Calculated properties

C40 tantalum digermanide, +1.5% shear strain between [0001] and [1-100]; PBEsol+SOC; density of states N(E) averaged over approximately EF ± 0.2 eV 0.370 states/eV per atom
Y₃Pt₂AuIn₃ (P-62m, no. 189); PBEsol; density of states N(E) averaged over approximately EF ± 0.2 eV 0.534 states/eV per atom
ScTaTi2P2 (I4mm); HSE06; density of states N(E) averaged over approximately EF ± 0.2 eV 0.281 states/eV per atom
L21 FeCo₂Ge, +1.2% uniaxial strain along [110]; MS-PBEl; density of states N(E) averaged over approximately EF ± 0.2 eV 0.275 states/eV per atom; mean magnitude of the group velocity on the Fermi surface 5.871 10⁵ m/s; degree of spin polarisation around EF 16.30 %; largest single-site spin moment (m_max) 3.050 μB; strain energy 1.234 meV atom⁻¹; σ_uniaxial (tensile > 0) 3.070 GPa